First-principles data

NaLi2(NH)(NH2) [Pm] by r2SCAN meta-GGA → electron mass 7° off the [10−1] direction 0.43 m_0, electron effective mass along b 0.48 m_0, electron mass 20° off the [101] direction 0.59 m_0
Sr₂TbCu₂GaO₇ [Ima2] by r2SCAN meta-GGA → electron effective mass along the c axis 0.69 m_0, electron effective mass along b 0.70 m_0, a-axis electron effective mass 43 m_0
Cs₂TlZn₂F₇ [I4/mmm] by r2SCAN meta-GGA → effective mass of conduction electrons within the a–b plane 0.59 m_0, electron effective mass along the c axis 0.60 m_0
LaAgTe2 [Amm2] by r2SCAN+rVV10 → electron effective mass along b 0.18 m_0, a-axis electron effective mass 0.47 m_0, electron effective mass along the c axis 0.92 m_0
Ca₂NbWN₅ [Cmc2₁] by r2SCAN meta-GGA → a-axis electron effective mass 0.79 m_0, electron effective mass along b 2.4 m_0, electron effective mass along the c axis 4.0 m_0
C₈H₇F₃O₆PbS [P-1] by r2SCAN+rVV10 → me* at 7° from c 3.7 m_0, me* at 6° from the (010) plane normal 5.1 m_0, effective mass of conduction electrons along a direction inclined 5° to the reciprocal lattice vector a* 6.9 m_0
C₆H₆AgNO₄ [P2₁/c] by r2SCAN+rVV10 → electron effective mass along b 1.0 m_0, me* at 10° from c 1.5 m_0, effective mass of conduction electrons along a direction inclined 10° to the reciprocal lattice vector a* 3.2 m_0
BaBiAuTe₃ [P2₁/m] by r2SCAN+rVV10 → electron effective mass along b 0.13 m_0, effective mass of conduction electrons along a direction inclined 3° to the reciprocal lattice vector a* 0.48 m_0, me* at 3° from c 2.9 m_0
Tl4Dy3YS8 [R-3m] by r2SCAN+rVV10 → effective mass of conduction electrons within the a–b plane 1.3 m_0, electron effective mass along the c axis 0.72 m_0
Sn₃S₂Br₂ [C2/m] by r2SCAN+rVV10 → me* at 5° from c 0.20 m_0, electron effective mass along b 0.23 m_0, effective mass of conduction electrons along a direction inclined 5° to the reciprocal lattice vector a* 0.47 m_0
Cs2KPbF8 [P2/m] by r2SCAN meta-GGA → electron effective mass along the c axis 25 m_0
Ga₅P₃Se₃ [Pmm2] by r2SCAN meta-GGA → a-axis electron effective mass 0.16 m_0, electron effective mass along the c axis 0.25 m_0, electron effective mass along b 0.39 m_0